{"compound": "Tl2VI4Br2", "space_group": "C2/m", "method": "r2SCAN+U+rVV10", "μ_0M_s [T]": 0.038}
{"compound": "LiZrNO", "space_group": "Pmmn", "method": "PBEsol+U", "remark": "doubtful", "mh* (harmonic average over directions) [m₀]": 0.448}